Computed values

Q: What does r²SCAN give for monoclinic As₂CsS₇V (space group C2, no. 5) (remark: another spin order may be lower)?
A: The total spin moment per formula unit is 2.00 μB.

Task: estimate the r2SCAN+rVV10 result for orthorhombic Br₂H₂Si (space group Fdd2, no. 43).
Answer: net moment 0.00 μB per formula unit

Q: What does HSE03 give for Ca2FeSbO6 (space group P21/m) (remark: not the ground state)?
A: The total spin moment is 5.00 μB/formula unit.

Q: What does r2SCAN+rVV10 give for tetragonal RbTe₄Tl₃ (space group I422, no. 97)?
A: The net magnetic moment per formula unit is 0.00 μB.

Task: estimate the HSEsol result for Eu2STe (space group P4/mmm) (remark: another spin order may be lower).
Answer: total spin moment 14.0 μB/formula unit

Q: What does r²SCAN give for beta′-molybdic anhydride (space group P2₁/c, no. 14)?
A: The total spin moment is 0.00 μB/formula unit.

Task: estimate the HSE result for monoclinic HfSSe₃Ti (space group Pm, no. 6).
Answer: magnetic moment 0.00 μB per formula unit

Task: estimate the r²SCAN result for MgNb2B6 (space group P6/mmm).
Answer: net magnetic moment 0.00 μB/formula unit

Task: estimate the GGA-PBE result for IrPtO4 (space group Cmmm).
Answer: net magnetic moment 0.26 μB/formula unit

Task: estimate the GGA-PBEsol result for hexagonal InSc₃ (space group P6₃/mmc, no. 194).
Answer: total spin moment 1.34 μB per formula unit

Task: estimate the r2SCAN+U result for RbMn2Ti2O7 (space group Imm2).
Answer: magnetic moment 0.00 μB/formula unit

Task: estimate the r2SCAN+U result for Ni2Ge3O8 (space group C2/m).
Answer: magnetic moment per formula unit 0.00 μB

Q: What does r²SCAN give for orthorhombic RhSm₄Sn₄ (space group Pnma, no. 62) (remark: 4f moments left out)?
A: The net magnetic moment is 0.00 μB per formula unit.

Q: What does r²SCAN give for KMnCl2F2 (space group C2/m)?
A: The magnetic moment per formula unit is 0.00 μB.

Q: What does r2SCAN+rVV10 give for La2ThPuSe4 (space group P2/m)?
A: The magnetic moment is 0.00 μB per formula unit.

Q: What does r²SCAN give for rhombohedral Pb₂FeTaO₆ (lead ferrotantalate) (space group R3, no. 146)?
A: The magnetic moment per formula unit is 0.00 μB.

Task: estimate the PBE+U result for tetragonal FeO₆PtSr₂ (space group P4/mmm, no. 123) (remark: another spin order may be lower).
Answer: magnetic moment 5.27 μB per formula unit

Q: What does r2SCAN+rVV10 give for rhombohedral AmRbSe₂ (space group R-3m, no. 166)?
A: The magnetic moment is 6.0 μB/formula unit.

Task: estimate the r²SCAN result for K3Ca2U3S8 (space group R-3m).
Answer: net magnetic moment 0.00 μB per formula unit

Q: What does LDA give for Zr2SnMoTe8 (space group P2/m) (remark: not the ground state)?
A: The magnetic moment is 0.02 μB/formula unit.

Q: What does r²SCAN give for triclinic B₂H₂K₂O₁₈P₄Y₂ (space group P-1, no. 2)?
A: The magnetic moment is 0.00 μB/formula unit.

Q: What does r2SCAN+rVV10 give for Li2PrZnSb2 (space group P3m1) (remark: 4f moments left out)?
A: The net magnetic moment per formula unit is 0.00 μB.

Task: estimate the r²SCAN result for SrSi2O2N2 (space group Cmc21).
Answer: net moment per formula unit 0.00 μB

Q: What does r²SCAN give for DyPaO4 (space group Fd-3m) (remark: 4f moments left out)?
A: The magnetic moment is 0.00 μB/formula unit.